crystal & symmetry & theory & result \\
\hline
BiCuTe2 & Pnma & r2SCAN+rVV10 & unit cell volume (16 atoms) 480.2 Å³ \\
WNbCSi & R3m & SevenNet-l3i5 (machine-learned potential) & unit cell volume (hexagonal axes, 12 atoms) 163.7 Å³ \\
Eu$_2$SbH & P4/nmm, tetragonal & r2SCAN & unit cell volume (Z = 2) 199.9 Å³ \\
Zr$_{12}$AlIn$_5$N$_6$ & P$\bar{6}$2m, hexagonal & PET-OMat-S (machine-learned potential) & unit cell volume 420.1 Å³; number of atoms in the cell 24; volume per atom 17.50 Å³ \\
spinel silver molybdate & - & SCAN & unit cell volume 797.4 Å³; number of atoms in the cell 56; volume per atom 14.24 Å³ \\
rock-salt InP & Fm-3m & CHGNet 0.3.0 (machine-learned potential) & unit cell volume 169.8 Å³; number of atoms in the cell 8 \\
VSn & P6/mmm, hexagonal & PET-OMat-S (machine-learned potential) & unit cell volume (Z = 3) 119.4 Å³; volume per atom 19.91 Å³ \\
Cd$_2$Zn$_2$S$_3$Se & Cmm2, orthorhombic & BEEF-vdW & unit cell volume 388.6 Å³; number of formula units Z 2 \\
Co$_2$PtNiAl$_4$ & Amm2, orthorhombic & PBE & unit cell volume 202.4 Å³; number of formula units Z 2 \\
RbLaTiO$_4$ & I4mm, tetragonal & CHGNet 0.3.0 (machine-learned potential) & unit cell volume 240.2 Å³; number of formula units Z 2; volume per atom 17.16 Å³ \\
Gd$_3$Y$_2$Pt$_2$Pb & Fmm2, orthorhombic & r2SCAN & unit cell volume 1709 Å³; number of atoms in the cell 64; volume per atom 26.71 Å³ \\
In$_2$Ga$_3$Sb$_5$ & R3m, rhombohedral & LDA & unit cell volume (hexagonal axes) 905.0 Å³; number of formula units Z 3 \\
Ti$_4$Ni$_2$O & Fd$\bar{3}$m, cubic & AM05 & unit cell volume (Z = 16) 1396 Å³; volume per atom 12.46 Å³ \\
Na2Ti3O7 & P21/m & PBEsol & unit cell volume (24 atoms) 288.5 Å³ \\
K$_2$CuMn$_2$(SH)S$_3$ & Cm, monoclinic & r2SCAN & unit cell volume (20 atoms) 422.6 Å³ \\
12R-Rb$_2$LiFeF$_6$ & - & r2SCAN+U & unit cell volume (hexagonal axes) 855.0 Å³; number of formula units Z 6 \\